DFT-HSE06 gives a complex of substitutional fluorine on the oxygen site and substitutional nitrogen on the oxygen site in rutile germanium oxide (remark: F_O–N_O(+6) may not be converged; F_O–N_O(+4) may not be converged; the host may rearrange around F_O–N_O(+6)) an E(6+/4+) - E<sub>VBM</sub> of 0.04 eV and an E<sub>CBM</sub> - E(6+/4+) of 3.70 eV.
DFT-HSE06 predicts that substitutional tin on the antimony site in Na<sub>3</sub>SbO<sub>3</sub> (space group #217) (remark: further charges may be stable) has an E(0/−) - E<sub>VBM</sub> of 1.84 eV and an E<sub>CBM</sub> - E(0/−) of 2.25 eV.
DD-RSH-CAM gives substitutional lithium on the carbon site in 4H-carborundum (space group #186) (2a (0, 0, 0.19)) (remark: further charges may be stable) an E(3+/2+) - E<sub>VBM</sub> of 1.49 eV, an E<sub>CBM</sub> - E(3+/2+) of 1.87 eV, an E(2+/+) - E<sub>VBM</sub> of 1.63 eV, an E<sub>CBM</sub> - E(2+/+) of 1.73 eV, an E(+/0) - E<sub>VBM</sub> of 2.19 eV and an E<sub>CBM</sub> - E(+/0) of 1.17 eV.
DFT-HSE06 predicts that substitutional europium on the calcium site in CaAl<sub>2</sub>O(BO<sub>3</sub>)<sub>2</sub> (space group #167) has an E(+/0) - E<sub>VBM</sub> of 2.80 eV and an E<sub>CBM</sub> - E(+/0) of 3.78 eV.
r²SCAN with HSE06 band edges predicts that a nitrogen interstitial in strontium thiocyanate (space group #15) has an E(+/0) - E<sub>VBM</sub> of 1.17 eV and an E<sub>CBM</sub> - E(+/0) of 3.84 eV.
r²SCAN+rVV10 with HSE06 band edges gives substitutional niobium on the titanium site in titanium(IV) fluoride (space group #62) (4c lattice site at (0.07, 0.25, 0.14) in reduced coordinates) (remark: further charges may be stable) an E(+/0) - E<sub>VBM</sub> of 5.22 eV.
r²SCAN with HSE06 band edges predicts that substitutional nitrogen on the oxygen site in scandium orthoniobate (space group #30) (4c lattice site at (0.34, 0.74, 0.57) in reduced coordinates) (remark: further charges may be stable) has an E(3+/−) - E<sub>VBM</sub> of 1.85 eV and an E<sub>CBM</sub> - E(3+/−) of 3.07 eV.
r²SCAN+rVV10 with HSE06 band edges gives a cesium vacancy in CsTeSe<sub>3</sub> (space group #14) an E(0/−) - E<sub>VBM</sub> of 0.03 eV and an E<sub>CBM</sub> - E(0/−) of 1.28 eV.
r²SCAN with HSE06 band edges predicts that V on Ti's site in Y4Ti3GeO14 (space group R-3m) has an E(+/0) - E<sub>VBM</sub> of 2.35 eV, an E<sub>CBM</sub> - E(+/0) of 2.14 eV, an E(0/−) - E<sub>VBM</sub> of 3.15 eV and an E<sub>CBM</sub> - E(0/−) of 1.34 eV.
DFT-r2SCAN gives a complex of substitutional aluminum on the zirconium site and an oxygen vacancy in monoclinic zirconium oxide (space group #14) an E(2+/+) - E<sub>VBM</sub> of 0.06 eV, an E(+/0) - E<sub>VBM</sub> of 3.44 eV and an E(0/−) - E<sub>VBM</sub> of 3.81 eV.
r²SCAN with HSE06 band edges predicts that a hydrogen interstitial defect in rock-salt yttrium mononitride (space group #225) has an E(+/0) - E<sub>VBM</sub> of 1.10 eV and an E<sub>CBM</sub> - E(+/0) of 0.00 eV.
DFT-HSE06 gives substitutional hafnium on the yttrium site in hexagonal yttrium(III) oxide (space group #164) (remark: further charges may be stable) an E(+/−) - E<sub>VBM</sub> of 5.23 eV and an E<sub>CBM</sub> - E(+/−) of 0.52 eV.